Calculated properties

Compound & Space group & Functional & Result \\
\hline
Ca$_{3}$GeCl$_{8}$ & No. 166 & r²SCAN+rVV10 & NN Ge–Cl separation 2.69 Å; NN Ca–Cl separation 2.72 Å \\
tetragonal MgF$_{2}$ (100)/trigonal SiO$_{2}$ (01$\bar{1}$1) interface & - & r²SCAN+rVV10 & minimum interfacial distance 1.62 Å \\